formula  space group  case  functional  remark  result
NaCl(110) [Fm-3m]/Si3Ge(112) [P-4m2] [diamond structure (110)] stack, lattice match 2  -  -  r2SCAN+rVV10 with HSE06 band edges  -  valence band offset ΔE_v (positive if lower in Si3Ge) -4.43 eV; conduction band offset ΔE_c (positive if lower in Si3Ge) 1.43 eV
YSbAs2  Pm, #6  -  r2SCAN+rVV10  -  solar absorptance at zero transmittance 47 %; T_vis of a 10 nm film 16 %; hyperbolic bandwidth 0.00 eV; mean ε2 over 800–2500 nm (interband only, no Drude term) 19
IrSbS4  C2/m, #12  -  r2SCAN + spin-orbit coupling  The undoped crystal's own electrons and holes change the coefficient by 10 μV/K or more up to 10¹⁸ per cm³ at 900 K, and the second set's often at heavier doping and lower temperature too. Those values hang on the gap, and on giving electrons and holes the same relaxation time. r2SCAN usually makes a gap too narrow. HSE06 gives these bands a gap of 1.78 eV  intrinsic σ/τ along the most conductive axis at 600 K 0.00021 ×10¹⁸ per Ω m s; intrinsic σ/τ along the most conductive axis at 900 K 0.020 ×10¹⁸ per Ω m s; undoped conductivity-to-relaxation-time ratio in the second most conductive principal direction at 600 K 0.00011 ×10¹⁸ per Ω m s; undoped conductivity-to-relaxation-time ratio in the second most conductive principal direction at 900 K 0.0095 ×10¹⁸ per Ω m s; undoped σ/τ along the least conducting axis at 600 K 4.8e-05 ×10¹⁸ per Ω m s; undoped σ/τ along the least conducting axis at 900 K 0.0043 ×10¹⁸ per Ω m s
NpPb2Li3S6  C2/m, #12  -  r²SCAN  -  ΔE_hull 50 meV per atom; cohesion energy 3.92 eV atom⁻¹; crystallographic density D_x 5.34 g/cc; heat of formation with spin-orbit effects included -1.180 eV atom⁻¹
Ga2AgRh2  P4/mbm, #127  -  HSE06  -  mean density of states in a window of roughly ±0.4 eV centred on E_F 0.301 states/eV per atom
HfSrO3  R-3c, #167  -  r²SCAN  has imaginary modes  optical permittivity ε_opt 4.08; refractive index (RI) 2.02; birefringence Δn 0.027; sub-gap reflectivity R 0.114; electronic dipole polarizability 8.28 Å³ per formula unit; max. polar LO freq. 718 cm^-1
Be2B2O5  Pna21, #33  -  r²SCAN  -  magnetic moment per atom 0.0 Bohr magnetons per atom
AlInGa3N5  R3m, #160  -  PET-OMat-S (machine-learned potential)  -  lowest zone-centre optic mode frequency (negative when imaginary) 84.68 cm^-1
SrF2(110) [Fm-3m] on top of CdGeAs2(101) [I-42d], lattice match 2  -  -  r2SCAN+rVV10  -  work of separation 0.430 J m⁻²; minimum interfacial distance 2.22 Å; dipole potential step across the interface -1.08 eV
Os13Mn3  Amm2, #38  (1 2 2) face  r²SCAN  -  surface energy 3.0 J m⁻²
IrBa  P63/mmc, #194  -  r²SCAN  -  spectral position of the reflectivity minimum 530 nm; reflectance R(λ_dip) 43 %
Ta3N3SeS2  Pmmn, #59  -  B3LYP  -  magnetic moment per atom 0.0 Bohr magnetons per atom